Calculated properties

## WMoTe4 (space group Cm, No. 8)
DFT (r2SCAN) results
cell volume: 1311 Å³
number of formula units Z: 8

## AgFeO2 (space group I-4m2, No. 119)
r²SCAN+U results
volume of the conventional unit cell: 512.0 Å³
number of formula units Z: 8
volume per atom: 16.00 Å³

## ScGaAl2N4 (space group P-42m, No. 111)
DFT (LDA) results
cell volume V: 90.62 Å³
number of atoms in the cell: 8

## W2MoO9 (space group P4/mmm, No. 123)
MACE-MPA-0 (machine-learned potential) results
unit cell volume (Z = 1): 172.3 Å³
volume per atom: 14.35 Å³

## Sr2CoGe (space group R3m, No. 160)
DFT-PBEsol results
unit cell volume (hexagonal axes, Z = 3): 358.8 Å³

## NiAl3 (space group R-3m, No. 166)
MACE-MPA-0 (machine-learned potential) results
unit cell volume (hexagonal axes, 12 atoms): 173.6 Å³

## K3InO3 (space group C2/m, No. 12)
DFT (r2SCAN) results
volume of the unit cell (Z = 4): 553.8 Å³
volume per atom: 19.78 Å³

## TiMoCN (space group P31m)
DFT (r2SCAN) results
cell volume V (12 atoms): 129.9 Å³

## Pu2TeF4 (space group R-3m, No. 166)
DFT (r2SCAN) results
cell volume (hexagonal axes): 359.7 Å³
number of formula units Z: 3

## Ba2SiVS6 (space group P-3m1)
MACE-MPA-0 (machine-learned potential) results
cell volume V: 225.5 Å³
number of atoms in the cell: 10

## 3C-Ag
DFT-PBEsol results
cell volume V (4 atoms): 66.46 Å³
volume per atom: 16.62 Å³

## Fe3Rh20B6 (space group Fm-3m, No. 225)
DFT-PBE results
volume of the conventional unit cell: 1442 Å³
number of formula units Z: 4

## InGa5P3Sb3 (space group P3m1)
DFT-PBEsol results
volume of the conventional unit cell (Z = 1): 301.4 Å³

## InAl3As4 (space group P-43m, No. 215)
DFT (r2SCAN) results
cell volume V: 193.0 Å³
number of formula units Z: 1
volume per atom: 24.12 Å³

## zinc-blende LiBr
r²SCANh results
unit-cell volume (Z = 4): 199.9 Å³

## SnPtSe4 (space group C2/m)
rev-vdW-DF2 results
unit cell volume (12 atoms): 285.4 Å³
volume per atom: 23.78 Å³

## LaYNb2O8 (space group I-4, No. 82)
SevenNet-0+D3(BJ) (machine-learned potential) results
cell volume (24 atoms): 320.6 Å³

## BiCdO3 (space group R3, No. 146)
vdW-DF3-opt2 results
unit cell volume (hexagonal axes): 439.2 Å³
number of atoms in the cell: 30

## Hg3Mg5S5Se3 (space group P3m1)
PET-MAD-S 1.6 (machine-learned potential) results
cell volume (16 atoms): 404.4 Å³

## BaAgPO4 (space group P-42c)
DFT (r2SCAN) results
unit cell volume: 274.8 Å³
number of formula units Z: 2

## InN (space group P-6m2, No. 187)
PET-OMat-S (machine-learned potential) results
unit cell volume (Z = 1): 27.14 Å³
volume per atom: 13.57 Å³

## nalipoite (NaLi2PO4)
DFT (r2SCAN) results
volume of the conventional unit cell (32 atoms): 334.4 Å³

## Mg3Sc2Te6 (space group Cm)
r²SCAN+rVV10 results
unit cell volume (Z = 2): 683.5 Å³

## BiAs7O12 (space group P1, No. 1)
r²SCAN+D3(BJ) results
volume of the conventional unit cell: 305.5 Å³
number of formula units Z: 1